First-principles data

Rh6MoV (P-6m2) / r²SCAN / E above hull 0.0 meV per atom / cohesive energy Ec 5.71 eV/atom / total density of states (TDOS) at EF 0.62 per eV per atom / Sommerfeld parameter γ from the bare DOS at EF 11.60 mJ/(mol K²) / mass density 11.57 g/cm³
NiPO4 (Pnma) / r²SCAN+U / E above hull 149 meV per atom / total density of states (TDOS) at EF 0.14 per eV per atom / Sommerfeld parameter γ from the bare DOS at EF 2.04 mJ/(mol K²) / mass density 4.05 g/cm³
Ni4Ti4Ge7 (I4/mmm) / r²SCAN / E above hull 83 meV per atom / cohesive energy Ec 4.82 eV/atom / total density of states (TDOS) at EF 0.54 per eV per atom / Sommerfeld parameter γ from the bare DOS at EF 18.9 mJ/(mol K²) / mass density 7.41 g/cm³
ErRhGa (Pnma) / r²SCAN / E above hull 0.0 meV per atom / total density of states (TDOS) at EF 0.53 per eV per atom / Sommerfeld parameter γ from the bare DOS at EF 3.78 mJ/(mol K²) / mass density 10.28 g/cm³
Tc2Ba6ON6 (R-3) / r²SCAN / E above hull 3 meV per atom / cohesive energy Ec 4.84 eV/atom / total density of states (TDOS) at EF 0.39 per eV per atom / Sommerfeld parameter γ from the bare DOS at EF 13.7 mJ/(mol K²) / mass density 5.65 g/cm³
Ga2CuNb (P4/mmm) / r²SCAN / E above hull 14 meV per atom / cohesive energy Ec 4.32 eV/atom / total density of states (TDOS) at EF 0.20 per eV per atom / Sommerfeld parameter γ from the bare DOS at EF 1.92 mJ/(mol K²) / mass density 8.38 g/cm³
Bi3Te2Se (P-3m1) / r²SCAN+rVV10 / E above hull 26 meV per atom / cohesive energy Ec 2.82 eV/atom / total density of states (TDOS) at EF 0.019 per eV per atom / Sommerfeld parameter γ from the bare DOS at EF 0.24 mJ/(mol K²) / mass density 8.01 g/cm³ / ΔHf (incl. SOC) -0.201 eV/atom
NiAl6 (Cmcm) / r²SCAN / E above hull 84 meV per atom / cohesive energy Ec 3.89 eV/atom / total density of states (TDOS) at EF 0.40 per eV per atom / Sommerfeld parameter γ from the bare DOS at EF 6.58 mJ/(mol K²) / mass density 3.49 g/cm³
MgPd8Pt2 (C2/m) / r²SCAN / E above hull 25 meV per atom / cohesive energy Ec 4.37 eV/atom / total density of states (TDOS) at EF 1.32 per eV per atom / Sommerfeld parameter γ from the bare DOS at EF 34.1 mJ/(mol K²) / mass density 12.72 g/cm³ / ΔHf (incl. SOC) -0.201 eV/atom
Ta5Ge (Cmmm) / r²SCAN / E above hull 104 meV per atom / cohesive energy Ec 7.40 eV/atom / total density of states (TDOS) at EF 0.58 per eV per atom / Sommerfeld parameter γ from the bare DOS at EF 8.16 mJ/(mol K²) / mass density 15.48 g/cm³ / ΔHf (incl. SOC) -0.124 eV/atom
PaSc3Rb4Se8 (R-3m) / r²SCAN+rVV10 / E above hull 20 meV per atom / cohesive energy Ec 4.55 eV/atom / total density of states (TDOS) at EF 0.58 per eV per atom / Sommerfeld parameter γ from the bare DOS at EF 21.9 mJ/(mol K²) / mass density 4.94 g/cm³ / ΔHf (incl. SOC) -1.772 eV/atom
Sc3CoIr2 (Cmmm) / r²SCAN / E above hull 14 meV per atom / cohesive energy Ec 6.05 eV/atom / total density of states (TDOS) at EF 0.22 per eV per atom / Sommerfeld parameter γ from the bare DOS at EF 3.06 mJ/(mol K²) / mass density 9.85 g/cm³ / ΔHf (incl. SOC) -0.858 eV/atom
Y3TiBi5 (P63/mcm) / r²SCAN+rVV10 / E above hull 72 meV per atom / cohesive energy Ec 4.17 eV/atom / total density of states (TDOS) at EF 0.35 per eV per atom / Sommerfeld parameter γ from the bare DOS at EF 7.38 mJ/(mol K²) / mass density 9.28 g/cm³ / ΔHf (incl. SOC) -0.750 eV/atom
Y7Au2Se2 (Imm2) / r²SCAN / E above hull 37 meV per atom / cohesive energy Ec 4.79 eV/atom / total density of states (TDOS) at EF 0.56 per eV per atom / Sommerfeld parameter γ from the bare DOS at EF 14.6 mJ/(mol K²) / mass density 6.73 g/cm³ / ΔHf (incl. SOC) -1.110 eV/atom
Sn2Pd8Mg (Immm) / r²SCAN / E above hull 38 meV per atom / cohesive energy Ec 4.22 eV/atom / total density of states (TDOS) at EF 0.32 per eV per atom / Sommerfeld parameter γ from the bare DOS at EF 8.4 mJ/(mol K²) / mass density 10.19 g/cm³ / ΔHf (incl. SOC) -0.483 eV/atom
SnFe13La6 (I4/mcm) / r²SCAN / E above hull 29 meV per atom / cohesive energy Ec 4.46 eV/atom / total density of states (TDOS) at EF 0.78 per eV per atom / Sommerfeld parameter γ from the bare DOS at EF 36.6 mJ/(mol K²) / mass density 6.88 g/cm³ / ΔHf (incl. SOC) -0.083 eV/atom
In14Mg20K3 (Pm-3m) / r²SCAN / E above hull 0.0 meV per atom / cohesive energy Ec 2.09 eV/atom / total density of states (TDOS) at EF 0.21 per eV per atom / Sommerfeld parameter γ from the bare DOS at EF 18.5 mJ/(mol K²) / mass density 3.98 g/cm³
Zr2MgAs2 (P4/mbm) / r²SCAN / E above hull 106 meV per atom / cohesive energy Ec 4.73 eV/atom / total density of states (TDOS) at EF 0.29 per eV per atom / Sommerfeld parameter γ from the bare DOS at EF 3.35 mJ/(mol K²) / mass density 6.09 g/cm³
Au2PdMg3Y3 (P-62m) / r²SCAN / E above hull 1 meV per atom / cohesive energy Ec 3.88 eV/atom / total density of states (TDOS) at EF 0.81 per eV per atom / Sommerfeld parameter γ from the bare DOS at EF 17.10 mJ/(mol K²) / mass density 6.94 g/cm³ / ΔHf (incl. SOC) -0.743 eV/atom
Zn4Pt5Mo (P4/mmm) / r²SCAN / E above hull 14 meV per atom / cohesive energy Ec 4.55 eV/atom / total density of states (TDOS) at EF 0.32 per eV per atom / Sommerfeld parameter γ from the bare DOS at EF 7.5 mJ/(mol K²) / mass density 15.41 g/cm³ / ΔHf (incl. SOC) -0.535 eV/atom
Eu2NaSe3 (Immm) / r²SCAN+rVV10 / E above hull 0.0 meV per atom / cohesive energy Ec 4.35 eV/atom / total density of states (TDOS) at EF 1.16 per eV per atom / Sommerfeld parameter γ from the bare DOS at EF 16.44 mJ/(mol K²) / mass density 5.78 g/cm³
ZnAu3 (I4/mmm) / r²SCAN / E above hull 15 meV per atom / cohesive energy Ec 3.07 eV/atom / total density of states (TDOS) at EF 0.22 per eV per atom / Sommerfeld parameter γ from the bare DOS at EF 2.04 mJ/(mol K²) / mass density 16.37 g/cm³ / ΔHf (incl. SOC) -0.143 eV/atom
CePd2Ga3 (P6/mmm) / r²SCAN / E above hull 13 meV per atom / total density of states (TDOS) at EF 0.53 per eV per atom / Sommerfeld parameter γ from the bare DOS at EF 7.50 mJ/(mol K²) / mass density 8.67 g/cm³
SnSbSe4 (C2/m) / r²SCAN+rVV10 / E above hull 31 meV per atom / cohesive energy Ec 3.16 eV/atom / total density of states (TDOS) at EF 0.32 per eV per atom / Sommerfeld parameter γ from the bare DOS at EF 4.56 mJ/(mol K²) / mass density 5.84 g/cm³ / ΔHf (incl. SOC) -0.306 eV/atom
GaZnCuRu (F-43m) / r²SCAN / E above hull 88 meV per atom / cohesive energy Ec 3.77 eV/atom / total density of states (TDOS) at EF 0.38 per eV per atom / Sommerfeld parameter γ from the bare DOS at EF 3.64 mJ/(mol K²) / mass density 9.52 g/cm³
InCu2Ca2 (Immm) / r²SCAN / E above hull 22 meV per atom / cohesive energy Ec 3.17 eV/atom / total density of states (TDOS) at EF 0.37 per eV per atom / Sommerfeld parameter γ from the bare DOS at EF 4.35 mJ/(mol K²) / mass density 4.80 g/cm³
PdCs2As (Cmcm) / r²SCAN+rVV10 / E above hull 0.0 meV per atom / cohesive energy Ec 2.74 eV/atom / total density of states (TDOS) at EF 0.33 per eV per atom / Sommerfeld parameter γ from the bare DOS at EF 3.12 mJ/(mol K²) / mass density 5.58 g/cm³
BiPd4As2 (P42/mnm) / r²SCAN / E above hull 101 meV per atom / cohesive energy Ec 3.74 eV/atom / total density of states (TDOS) at EF 0.34 per eV per atom / Sommerfeld parameter γ from the bare DOS at EF 5.60 mJ/(mol K²) / mass density 10.44 g/cm³ / ΔHf (incl. SOC) -0.222 eV/atom
Ga2InTi3 (P4/mmm) / r²SCAN / E above hull 23 meV per atom / cohesive energy Ec 4.12 eV/atom / total density of states (TDOS) at EF 0.60 per eV per atom / Sommerfeld parameter γ from the bare DOS at EF 8.46 mJ/(mol K²) / mass density 6.63 g/cm³
Zr2Y2N3 (C2/m) / r²SCAN / E above hull 42 meV per atom / cohesive energy Ec 6.53 eV/atom / total density of states (TDOS) at EF 0.33 per eV per atom / Sommerfeld parameter γ from the bare DOS at EF 5.53 mJ/(mol K²) / mass density 6.16 g/cm³
PtNiMg2 (Cmmm) / r²SCAN / E above hull 72 meV per atom / cohesive energy Ec 3.94 eV/atom / total density of states (TDOS) at EF 0.24 per eV per atom / Sommerfeld parameter γ from the bare DOS at EF 2.24 mJ/(mol K²) / mass density 8.56 g/cm³ / ΔHf (incl. SOC) -0.485 eV/atom
In6CoSr (P4/mmm) / r²SCAN / E above hull 64 meV per atom / cohesive energy Ec 2.81 eV/atom / total density of states (TDOS) at EF 0.38 per eV per atom / Sommerfeld parameter γ from the bare DOS at EF 7.20 mJ/(mol K²) / mass density 6.93 g/cm³